First-principles data

Within r2SCAN+rVV10, CsNdS2 (#194) is found to have an isochoric specific heat at 298 K of 0.278 J/(g K). A Ho atom occupying an Al lattice site in Al2GeSe (#122) was studied in r2SCAN with HSE06 band edges, where its zero phonon line (electron capture at charge +1) equals 1.44 eV, its relaxation energy (electron capture at charge +1) equals 0.39 eV, its mean phonon energy (electron capture at charge +1) equals 24 meV, its classical barrier to nonradiative capture (electron capture at charge +1) equals 0.71 eV, its emission peak if radiative (electron capture at charge +1) equals 1.05 eV and its emission width at 300 K (electron capture at charge +1) equals 0.35 eV.